Computed values

r2SCAN predicts that monoclinic Cr<sub>2</sub>Ni<sub>6</sub>Pd (space group C2/m, #12) has a total spin moment of 0.00 μB/formula unit. LDA gives tetragonal W<sub>5</sub>Si<sub>3</sub> (space group P4/nmm, #129) a total magnetic moment of 0.00 μB per formula unit. r²SCAN+U gives NiFe2Cl8 (space group C2/m) a net moment of 0.00 μB/formula unit. r2SCAN gives Y<sub>2</sub>Mo<sub>2</sub>O<sub>7</sub> pyrochlore a total spin moment per formula unit of 4.00 μB. r2SCAN predicts that cubic Na<sub>6</sub>AgCl<sub>8</sub> (space group Fm-3m, #225) has a net magnetic moment per formula unit of 1.00 μB. r²SCAN+rVV10 predicts that orthorhombic FeSeI (space group I2<sub>1</sub>2<sub>1</sub>2<sub>1</sub>, #24) has a net magnetic moment of 0.00 μB/formula unit. HSE06 predicts that rhombohedral K<sub>2</sub>MnGeF<sub>6</sub> (space group R-3, #148) (remark: other calculations of this phase find no net moment) has a total magnetic moment per formula unit of 5.0 μB. r2SCAN gives LiCa2CeSeS3 (space group Pnma) (remark: the magnetic order is undecided) a magnetic moment per formula unit of 0.00 μB.